Simulation summary

## TiSn₂S₄Se₂ in C2/m, monoclinic
rev-vdW-DF2 results
ΔE_f: -0.70 eV/atom

## Ca₃Ni₄B₄N₃ in I4/mmm, tetragonal
DFT-r2SCAN results
ΔE_f: -0.88 eV/atom

## KNaAmTaO₅ in P4/nmm, tetragonal
DFT-r2SCAN results
ΔE_f: -2.85 eV/atom

## Sc₂ZrPd in P4/mmm, tetragonal
DFT (LDA) results
ΔE_f: -0.46 eV/atom

## ZrW₂AlC₂ in P6₃/mmc, hexagonal
PET-OMAD-S (machine-learned potential) results
ΔE_f: -0.40 eV/atom

## In₃NSb₂ in P3m1, trigonal
r²SCAN+SOC results
ΔE_f: 0.16 eV/atom

## Ti6ZnAl in Pm-3
DFT-r2SCAN results
ΔE_f: -0.19 eV/atom

## CaAg₃Au₂ in C2/m, monoclinic
DFT-r2SCAN results
ΔE_f: -0.32 eV/atom